Calculated properties

Crystal & Symmetry & Functional & Result \\
\hline
niobium nitride & P-62m & LDA & unit cell volume (Z = 3) 66.35 Å³ \\
ScGa2Al2N5 & P1 & PBE & volume of the conventional unit cell (20 atoms) 193.1 Å³; volume per atom 9.653 Å³ \\
ScTa2S6 & P-31m & r2SCAN+rVV10 & unit cell volume 184.7 Å³; number of atoms in the cell 9 \\
V3MoN2 & P3m1 & PBEsol & cell volume V (Z = 1) 64.53 Å³ \\
α-LiGaO2 & R-3m & PW91 & conventional cell volume (hexagonal axes, Z = 3) 110.0 Å³ \\
YPb3 & Pm-3m & AM05 & unit cell volume (Z = 1) 111.4 Å³ \\
FeCoB & Amm2 & PBE & volume of the unit cell (Z = 8) 212.3 Å³ \\
AlTiSiO5 & Pnma & r2SCAN+U & cell volume V 369.3 Å³; number of formula units Z 4; volume per atom 11.54 Å³ \\
Al2CS & Pm & r2SCAN & unit cell volume (Z = 3) 182.8 Å³ \\
PbBi2CdO6 & R3 & vdW-DF3-opt2 & unit cell volume (hexagonal axes, Z = 3) 459.6 Å³ \\
In4AlP4Sb & Imm2 & r2SCAN & volume of the unit cell 524.8 Å³; number of atoms in the cell 20 \\
La2Pd4ZnP3 & P-4m2 & r2SCAN & unit cell volume (10 atoms) 181.0 Å³; volume per atom 18.10 Å³ \\
ZrTeSe4 & C2/m & rev-vdW-DF2 & cell volume (Z = 2) 318.9 Å³; volume per atom 26.58 Å³ \\
CaCuAs2 & Pnma & r2SCAN & unit-cell volume 318.6 Å³; number of formula units Z 4 \\
La10CuAu & I4/mmm & r2SCAN & unit cell volume (24 atoms) 789.6 Å³ \\
AgTl & P4/mmm & LDA & conventional cell volume 41.37 Å³; number of formula units Z 1; volume per atom 20.69 Å³ \\
La4O5 & R-3m & r2SCAN & unit cell volume (hexagonal axes) 515.4 Å³; number of atoms in the cell 27 \\
HfCo2 & Fd-3m & revTPSS & unit cell volume (24 atoms) 309.8 Å³ \\
YNbNi2Sn2 & R3m & r2SCAN & unit cell volume (hexagonal axes, 18 atoms) 350.7 Å³; volume per atom 19.48 Å³ \\
ZrSeF2 & I-4m2 & r2SCAN+rVV10 & unit cell volume 655.7 Å³; number of atoms in the cell 32 \\
MnTi4Te8 & C2/m & r2SCAN+rVV10 & unit cell volume (26 atoms) 677.3 Å³ \\
CeRu3Si2 & P6/mmm & r2SCAN & unit cell volume (Z = 1) 97.62 Å³ \\
Mg2Zn2Nb2O9 & P-3c1 & r2SCAN+rVV10 & unit cell volume (30 atoms) 324.0 Å³; volume per atom 10.80 Å³ \\
Heusler TmPd2Sn & - & r2SCAN & unit cell volume 304.0 Å³; number of formula units Z 4 \\